Within r²SCAN+rVV10, cubic NiS (F-43m) is found to have a volume of the conventional unit cell (Z = 4) of 123.8 Å³.
Within DFT (r2SCAN), trigonal Ti2C (P-3m1) is found to have a volume of the conventional unit cell (Z = 1) of 39.84 Å³.
rhombohedral GaSbTe3 (R3m) was studied in DFT (LDA), where its unit cell volume (hexagonal axes, 15 atoms) equals 424.9 Å³.
monoclinic Na2MnSe3 (C2/m) was studied in DFT (r2SCAN), where its volume of the unit cell equals 527.3 Å³ and its number of atoms in the cell equals 24.
Within PET-OMAD-S (machine-learned potential), hexagonal AuZnIn2 (P63/mmc) is found to have a cell volume V of 173.1 Å³, a number of atoms in the cell of 8 and a volume per atom of 21.64 Å³.
trigonal Sc4Hf3Ge2N10 (P-3m1) was studied in DFT (r2SCAN), where its conventional cell volume equals 221.7 Å³ and its number of atoms in the cell equals 19.
hexagonal Pd6Sn2Se (P-62m) was studied in DFT (r2SCAN), where its unit cell volume equals 150.3 Å³ and its number of atoms in the cell equals 9.
Within r²SCAN+rVV10, CsTlCuCl4 (P21/m) is found to have a unit cell volume of 406.3 Å³, a number of atoms in the cell of 14 and a volume per atom of 29.02 Å³.